Calculated properties

Th4Os3 (I-43d, cubic) by r2SCAN meta-GGA -> total magnetic moment per atom 0.00 μ_B/atom